1. CoAg (P-6m2, #187): RPBE (remark: another spin order may be lower) total magnetization 1.76 μB per formula unit
2. Li14Si5 (R3m, #160): DFT-PBE magnetic moment 0.00 μB per formula unit
3. MgZn3O4 (P6_3mc, #186): DFT (r2SCAN) magnetic moment 0.00 μB/formula unit
4. N2S3O2 (P2_1, #4): r²SCAN+D4 total magnetic moment per formula unit 0.00 μB
5. La8Ir24Ga15As (Cmm2, #35): DFT (r2SCAN) magnetic moment per formula unit 0.00 μB
6. CrPdNi4 (F-43m): AM05 (remark: not the ground state) net moment per formula unit 1.77 μB
7. Rb2Mn3F6 (R-3m, #166): r²SCAN+U (remark: the magnetic order is undecided) magnetic moment per formula unit 0.00 μB
8. ZrFe5 (F-43m, #216): DFT (r2SCAN) total magnetization 11.73 μB per formula unit
9. TaRuCoGa (P-43m): SOGGA (remark: another spin order may be lower) magnetic moment per formula unit 0.63 μB
10. La6(NH2)2As5 (C2/m): rev-vdW-DF2 net magnetisation per formula unit 0.00 Bohr magnetons
11. LaGe2 (P-3m1): DFT-PBEsol total magnetic moment 0.00 μB per formula unit
12. Sc2In3 (P4/m): DFT (r2SCAN) magnetic moment per formula unit 0.33 μB
13. Ir8Zn4GaSi3 (Pm-3m, #221): DFT (r2SCAN) total magnetic moment 0.00 μB per formula unit
14. ScPt7 (Cmmm, #65): DFT (r2SCAN) magnetic moment 0.00 μB/formula unit
15. FeNi5 (Cmmm, #65): DFT (r2SCAN) magnetic moment 6.64 μB per formula unit
16. NbWONI4 (P1, #1): r²SCAN+D4 net moment per formula unit 0.00 μB
17. Li4MgZr15N20 (P4/m): DFT (r2SCAN) total magnetization 0.00 μB per formula unit
18. Al3GeP2 (I-4m2): DFT (r2SCAN) net magnetic moment 0.00 μB/formula unit
19. Bi2O2Se (I4/mmm, #139): r²SCAN+D4 total spin moment 0.00 μB per formula unit
20. Er4Mg3Si2 (P2/m, #10): DFT (r2SCAN) (remark: 4f moments left out) net moment per formula unit 0.00 μB
21. SmTiGe (I4/mmm, #139): DFT-PBEsol total spin moment per formula unit 6.69 μB
22. SrLaNiRuO6 (Cm, #8): DFT (r2SCAN) magnetic moment 0.00 μB/formula unit
23. Bi4O5S (Cc, #9): r²SCAN+rVV10 net magnetic moment 0.00 μB per formula unit
24. MnHg3Se4 (P-42m, #111): AM05+U+SOC total spin moment 0.00 μB/formula unit
25. Ru4AlGe5 (Amm2): DFT-PBEsol (remark: another spin order may be lower) total spin moment 0.83 μB/formula unit
26. FeCo4 (I4/m, #87): DFT (r2SCAN) total spin moment 10.54 μB per formula unit
27. RbMnVF6 (P312, #149): DFT-PBEsol (remark: another spin order may be lower) net magnetisation per formula unit 7.00 Bohr magnetons
28. BaTaAg (P-3m1): DFT (r2SCAN) (remark: the magnetic order is undecided) total spin moment per formula unit 0.23 μB
29. Al4SnO8 (C2/m, #12): DFT (r2SCAN) magnetic moment per formula unit 0.00 μB
30. Ba2W3S8 (P321, #150): r²SCAN+rVV10 total magnetic moment per formula unit 0.00 μB
31. LuAgMgTe3 (R3m, #160): DFT (r2SCAN) total spin moment 0.00 μB per formula unit
32. MnPSe4 (C2/m, #12): rVV10 magnetic moment per formula unit 2.21 μB